When PdRhTe3 (Cmc21) is calculated with DFT (r2SCAN), the reflectivity at 450 nm is 50 %, the reflectivity at 550 nm is 50 %, the reflectivity at 633 nm is 48 % and the reflectivity at 650 nm is 48 %.
We ran DFT (r2SCAN) on sigma-phase AlTa<sub>2</sub>(110) surface (Ta<sub>6</sub>Al<sub>2</sub> termination above TaAl<sub>2</sub>) and found that its WF is 4.32 eV.